r2SCAN meta-GGA predicts that PtAu3 (P-6m2) (remark: metallic, and in good metals electrons carry most of the heat) has an electronic contribution to the thermal conductivity at 300 K (Wiedemann–Franz law) of 160 W/(m·K), a B/G of 5.03, a longitudinal wave speed c_L of 3.42 km/s, a transverse sound velocity of 1.35 km/s, an average elastic wave velocity v_m of 1.53 km/s, a T_D of 178 K and a minimal lattice thermal conductivity (k_min) of 0.52 W/(m·K).
r2SCAN+rVV10 predicts that Hf2AlN MAX phase (P6_3/mmc, no. 194) (remark: without scattering by electrons; metallic, and in good metals electrons carry most of the heat; the lattice part leaves out scattering by electrons, so may be too high) has an electronic part of the thermal conductivity (WF law, r2SCAN, 300 K) of 40.00 W/(m·K), a κ_L along a at 300 K (BTE, r2SCAN) of 29.37 W/(m·K), a r2SCAN lattice thermal conductivity κ_L in the b direction at 300 K from the phonon Boltzmann equation of 29.37 W/(m·K), a lattice contribution to the c-axis thermal conductivity at 300 K from Boltzmann transport theory at the r2SCAN level of 17.04 W/(m·K), a κ_L (avg., isotopically pure, 300 K, r2SCAN-BTE) of 26.29 W/(m·K) and a lattice thermal conductivity along the most conductive direction at 300 K (BTE, r2SCAN) of 29.37 W/(m·K).